At the DFT (r2SCAN) level, LaRuRhAs2 (space group I-4m2) shows an unscreened intraband plasma energy of 3.65 eV, a lowest principal unscreened plasma frequency of 3.45 eV, a lowest plasmon excitation energy of 15.87 eV, a total solar absorptance of an opaque surface of 48 %, a visible transmittance T_vis at a film thickness of 10 nm of 25 % and a width of the energy range where the principal components of Re ε differ in sign of 0.00 eV. According to hybrid DFT (HSE06), ordered In0.75Ga0.25N (space group I-42m) has a smallest HSE06 direct gap between the first and second conduction bands near the band edge (up to 5 eV) of 2.98 eV. According to DFT-PBEsol, TiCu5 (space group F-43m) has an E_f of -0.02 eV/atom. According to DFT (r2SCAN), KHCl2 (space group I4/mcm) has an E_f of -1.44 eV/atom. At the hybrid DFT (HSE06) level, CdSnSeO6 (space group P312) shows a lowest optical phonon frequency at Γ (imaginary shown as negative) of 112.3 cm-1. At the hybrid DFT (HSE06) level, the (100) surface of Ag3FeF8 (space group P1) (ending in Ag over F, from the bulk band edges) shows an E_vac − E_CBM of 7.25 eV. According to hybrid DFT (HSE06), SrOsRuO6 (space group P312) has a lowest optical phonon frequency at Γ (imaginary shown as negative) of 63.21 cm-1. At the DFT (r2SCAN) level, BaCd(CO3)2 (space group R-3) shows an in-plane (ab) electron effective mass of 0.57 mₑ and an effective mass of electrons along the crystallographic c axis of 46 mₑ. At the r2SCAN+SOC level, CuGaSeS (space group I212121) (remark: The undoped crystal's own electrons and holes change the coefficient by 10 μV/K or more up to 10¹⁸ per cm³ at 900 K, and the second set's often at heavier doping and lower temperature too. Those values hang on the gap, and on giving electrons and holes the same relaxation time. r2SCAN usually makes a gap too narrow. HSE06 gives these bands a gap of 1.72 eV) shows a Seebeck coefficient α at 600 K without doping of -545 μV K⁻¹ and a Seebeck coefficient α at 900 K without doping of -363 μV K⁻¹. At the DFT (r2SCAN) level, Rh4Ir3Zn (space group C2/m) shows a stiffness matrix element C46 of 0.6 GPa. At the DFT (r2SCAN) level, La12Co6Au (space group Im-3) shows a partial DOS of La 5d states at EF per eV and La atom of 0.77, a partial DOS of La 4f states at EF per eV and La atom of 0.083, a partial DOS of Co 3d states at EF per eV and Co atom of 0.66 and a partial DOS of Au 5d states at EF per eV and Au atom of 0.046. At the r2SCAN+rVV10 with HSE06 band edges level, a film of MgO(100) on Pb2O3(10-1) shows a VBM of MgO relative to Pb2O3 of 0.199 eV and a CBM of MgO relative to Pb2O3 of 4.90 eV. According to DFT (r2SCAN), AlTi3N4 (space group Pm-3m) has a net magnetization of 0.00 μB per atom. According to DFT (r2SCAN), La6Ir3Sn (space group P21/m) has a bulk modulus of 58 GPa. According to DFT (r2SCAN), Pt5Cu2Sn (space group Pbam) has a real part of the relative permittivity at 633 nm of -13 and an Im(ε) at 633 nm of 22. According to DFT (LDA), RhRu7 (space group Fm-3m) has an average volume per atom of 13.2 Å^3/atom. According to r2SCAN+U+rVV10, Cs3Rb3VBr8 (space group R-3m) has an E_f of -1.81 eV/atom. According to r2SCAN with HSE06 band edges, Ti_Ta in BiTa7O19 (space group P-6c2) (position 12l, fractional coordinates 0.03, 0.33, 0.16, optimal growth conditions for incorporating the defect) has a formation energy in the +3 charge state with the Fermi level at the valence band maximum of -0.32 eV, a formation energy in the +2 charge state with the Fermi level at the valence band maximum of 0.16 eV, a formation energy in the 0 charge state with the Fermi level at the valence band maximum of 1.76 eV, a formation energy in the -1 charge state with the Fermi level at the valence band maximum of 2.67 eV and a formation energy in the -2 charge state with the Fermi level at the valence band maximum of 7.12 eV. According to r2SCAN+rVV10, LaCuTe2 (space group P2/m) (at a temperature of 300 K) has a cubic anharmonic force as a percentage of the harmonic force at classical thermal displacements of 22, a percent of heat-carrying phonon scattering due to four-phonon processes of 9 and a wave-like tunneling share of κL in percent of 4. At the DFT (r2SCAN) level, a (112)-oriented surface of Hf2Ga (space group I4/mcm) shows an E_vac − EF of 3.65 eV. According to DFT (r2SCAN), PtGaSi (space group F-43m) has a mean atoms-in-molecules (AIM) basin volume for Pt of 23.1 Å^3, a mean atoms-in-molecules (AIM) basin volume for Ga of 12.8 Å^3 and a mean atoms-in-molecules (AIM) basin volume for Si of 14.1 Å^3. At the MACE-MPA-0 (machine-learned potential) level, LaZr3 (space group Pmm2) shows a lowest optical phonon frequency at Γ (imaginary shown as negative) of 43.50 cm-1. At the DFT (LDA) level, Na2LiInBr2Cl4 (space group P1) (remark: doubtful) shows a hole eff. mass (directional harmonic avg.) of 2.318 mₑ. At the DFT (r2SCAN) level, Cs2Li2HfS4 (space group C2/m) shows an energy above the convex hull of 34 meV per atom, a crystal binding energy relative to isolated atoms of 4.17 eV/atom, a crystallographic density Dx of 4.47 g/cm3 and an E_form (SOC) of -1.649 eV/atom. At the DFT (r2SCAN) level, ScCoNi2C (space group P4/mmm) shows an electric field gradient Vzz at Sc of 0.64 ×10²¹ V/m², a quadrupole asymmetry parameter for scandium of 0.00, a magnitude of e²qQ/h at the Sc site of 3.38 MHz, a highest Sc NQR frequency of 0.725 MHz, an electric field gradient Vzz at Co of -1.73 ×10²¹ V/m² and a quadrupole asymmetry parameter for cobalt of 0.00. According to r2SCAN+U, WO2F (space group C2/c) has a lowest optic-mode frequency ω_opt,min of 21 cm-1. According to DFT (r2SCAN), rock-salt niobium carbide (space group Fm-3m) has an average DOS within approximately ±0.2 eV of the Fermi level of 0.352 states/eV per atom and an avg. Fermi velocity vF of 8.438 10⁵ m/s. According to r2SCAN shifted to the HSE06 gap, tetragonal double perovskite barium holmium tantalate has a long-wavelength refractive index of 2.01, an electronic contribution to the dielectric constant of 4.05, an optical constant n at 589 nm of 2.05, a long-wavelength refractive-index anisotropy of 0.005, a birefringence at 589 nm of 0.006 and an Abbe value of 37. According to DFT (r2SCAN), a (001)-oriented surface of Ti8ZnSb2 (space group C2/m) (19.1-Å-thick slab) has an average DOS within approximately ±0.2 eV of the Fermi level of 1.171 states/eV per atom. According to r2SCAN+SOC, Nb2CoAl3 (space group P63/mmc) has an orbital moment μL of Co for spins parallel to the c axis of 0.101 μB, an orbital moment per Nb atom (M ∥ a) of -0.003 μB and an orbital moment per Co atom (M ∥ a) of 0.067 μB. According to DFT (r2SCAN), KAgF5 (space group C2/m) has an Im ε_inter at ħω = 3 eV of 1.8 and an Im ε_inter at ħω = 5 eV of 1.7. According to hybrid DFT (HSE06), AlSb3O6 (space group Cmc21) has a calculated E_gap of 4.09 eV.